Compound, Space group, Functional, Remark, Result
ordered GeTe₀.₈₇₅Se₀.₁₂₅, R3m, a search for surface states (r2SCAN+rVV10), "a learned potential puts a cut that couldn't be used 0.08 J/m² lower; a narrow gap among heavy atoms, without spin-orbit coupling", theoretical band gap narrowing due to unoccupied surface states 0.00 eV; theoretical extent of occupied surface states into the band gap 0.00 eV; theoretical portion of the bandgap spanned by surface states 0.00 eV
ordered Hf₀.₇₅Zr₀.₂₅P, P3m1, DFT-r2SCAN, -, DOS at the Fermi level (SOC included) 0.27 per eV per atom; E_coh with spin-orbit coupling 6.12 eV per atom